Calculated properties

Calculations on CdHgS₂ (I4̄2d) with HISS yield a calculated band gap E_g of 1.64 eV.
With r2SCAN, we obtain for Sr₂PdCu₄Ga₃ (P4̄m2) a mean Sr Bader volume of 18.2 Å3, a mean Pd Bader volume of 21.9 Å3, a mean Cu Bader volume of 17.5 Å3 and a mean Ga Bader volume of 19.4 Å3.
With r2SCAN, we obtain for the (011) surface of CoOsSiP7 (Pc) (no spin) (remark: may be polar) a surface formation energy of 1.39 J/m².
Calculations on Cmc21 K2S3(100) on R-3m CdCl2(0001) with r2SCAN+rVV10 with HSE06 band edges yield a valence band step from CdCl₂ to K₂S₃ of 3.48 eV and a conduction band step from CdCl₂ to K₂S₃ of 0.98 eV.